DFT (r2SCAN) run on tetragonal intermetallic Ti2PdSn (space group I4/mmm) finished: ρ = 7.72 g/cm³
DFT (r2SCAN) run on SmThCN (space group R3m) finished: ρ = 9.46 g/cm³, energy above the convex hull of competing phases = 44 meV/atom, electronic density of states at the Fermi level N(E_F) = 0.07 per eV per atom
DFT (r2SCAN) run on CrF3 (space group R-3c) finished: ρ = 3.87 g/cm³, energy above the convex hull of competing phases = -206 meV/atom, cohesive energy per atom = 4.64 eV atom⁻¹; vs measured: density = 3.8 g/cm³ (rhombohedral), cohesive energy = 4.35 eV per atom (heats of formation)
DFT (r2SCAN) run on hexagonal intermetallic AuZn3 (space group P63/mmc) finished: ρ = 11.01 g/cm³, energy above the convex hull of competing phases = 16 meV/atom, cohesive energy per atom = 2.10 eV atom⁻¹, electronic density of states at the Fermi level N(E_F) = 0.21 per eV per atom
r2SCAN+rVV10 run on hexagonal Ca2TeSe (space group P63/mmc) finished: ρ = 4.12 g/cm³, cohesive energy per atom = 4.51 eV atom⁻¹
r2SCAN+rVV10 run on glassy Si43Te32S25 (remark: a learned potential made the glass) finished: mass density = 3.294 g/cm³, modulus of elasticity = 24.289 GPa, mean coordination = 2.857, mean bond length = 2.364 Å, energy of formation ΔE_f = -0.187 eV atom⁻¹
DFT (r2SCAN) run on monoclinic W2SeSO8 (space group Cm) finished: ρ = 6.317 g/cm³, average nearest-neighbour interatomic distance = 1.745 Å, unit cell dimension a = 12.34 Å, b-axis length = 6.353 Å, unit-cell parameter c = 4.080 Å, angle β between the conventional lattice vectors a and c = 94.17 deg
r2SCAN+rVV10 run on Li3Ti4PdPt3In3Sn (space group R3m) finished: ρ = 9.16 g/cm³, energy above the convex hull of competing phases = 8 meV/atom, cohesive energy per atom = 4.63 eV atom⁻¹